- film of P2<sub>1</sub>/c XeF<sub>4</sub>(10-2) on Pbam PbZrO<sub>3</sub>(100): r²SCAN+rVV10 separation work 1.20 J/m2, shortest interatomic distance across the interface 1.96 Å, interface dipole 1.42 eV
- film of Pca2<sub>1</sub> PtGeSe(010) on P4/nmm BiOBr(001): r²SCAN+rVV10 separation work 0.25 J/m2, shortest interatomic distance across the interface 3.43 Å, interface dipole 0.12 eV
- film of P-4m2 HgCdTe<sub>2</sub>(100) [zincblende (110)] on I-42d CuInSe<sub>2</sub>(110): r²SCAN+rVV10 separation work 0.35 J/m2, shortest interatomic distance across the interface 2.74 Å, interface dipole -0.43 eV
- TiN(001) on PbO(001) (litharge structure): r²SCAN+rVV10 (remark: this method failed its lab check) ideal work of separation (W<sub>sep</sub>) 0.38 J/m2, effective work of adhesion min(W<sub>sep</sub>, 2γ_metal) 0.38 J/m2, Young–Dupré contact angle 142 °